(100) tetragonal Sc4Ru3Co surface [No. 139], 6.7 Å thin film by HSE03 -> work function 4.0 eV
(110) orthorhombic TiRu3O8 surface [No. 71], top layer O, then RuO2 by r²SCAN -> work function 5.8 eV
Y2NiP2 [P63/mmc], (11-28) surface, no spin by r²SCAN -> work function 3.5 eV
(011) orthorhombic Zr5Pb2Te surface [No. 63] by r²SCAN+rVV10 -> work function 3.8 eV
Cs4Na4Sb [I4/m], (101) surface by r²SCAN -> work function 2.0 eV
(010) orthorhombic In3SbTe2 surface [No. 71], top layer In3SbTe2, then In3SbTe2 by r²SCAN+rVV10 -> work function 4.3 eV
Zr8Re [C2/m], (40-3) surface by r²SCAN -> work function 3.9 eV
(010) monoclinic Zr2NiCu surface [No. 11], 8.3 Å thin film by HSE -> work function 3.8 eV